Computed values

PBEsol+DMFT at 600 K, paramagnetic predicts that FeMgO4Sn (space group P4_122, no. 91) (double counting: following, bands: pbesol, kelvin: 600) has a gap of the paramagnet by DMFT of 1.6 eV, a paramagnet's largest lasting local moment along one axis by DMFT of 3.87 μB and a largest instantaneous local moment along one axis by DMFT of 3.89 μB.